Calculated properties

formula & symmetry & system & method & remark & result \\
\hline
TlSrO2Cl & P21/m & - & DFT-r2SCAN & - & calculated direct band gap with SOC 2.81 eV \\
type-II clathrate NaSi$_{17}$ & - & - & DFT-r2SCAN & - & L* (CIELAB colour) 65; colour parameter a* -1; b* coordinate in CIELAB colour space -7; CIELAB chroma C* 7 \\
Cs2Rb3SrBr6 & C2/m & - & r2SCAN+rVV10 & - & calculated bandgap 0.0 eV \\
LaYIr$_2$Ga$_2$ & P$\bar{3}$m1 & - & DFT-r2SCAN & metallic, and in good metals electrons carry most of the heat & Pugh's ratio B/G 4.52; compressional wave velocity 3.78 km s⁻¹; transverse wave speed c$_T$ 1.56 km s⁻¹; mean sound speed 1.77 km s⁻¹; Debye temperature 191 K; lower limit of lattice thermal conductivity 0.51 W/m-K \\
interface between Ag(001) and Sr-terminated SrZrO$_3$(010) (orthorhombic perovskite structure) & - & - & r2SCAN+rVV10 & this method failed a lab check: a work of adhesion's change between two substrates & interfacial cleavage energy 0.84 J/m2; metal–substrate work of adhesion W$_a$ (not exceeding 2σ_metal) 0.84 J/m2; contact angle 110 degrees \\
Ge4TeSe3 & Pmn21 & (010) surface, ending in Ge over GeTeSe & r2SCAN+rVV10 & - & surface energy per unit area 0.3 J/m2 \\
HfFeGe & I4/mmm & - & DFT-r2SCAN & - & L* (CIELAB colour) 74; colour parameter a* 0.00; b* coordinate in CIELAB colour space 6; CIELAB chroma C* 6 \\
amorphous Ga94Hf6 oxide & - & - & r2SCAN+rVV10 & a learned potential made the glass & mass density ρ$_m$ 5.63 g/cm3 \\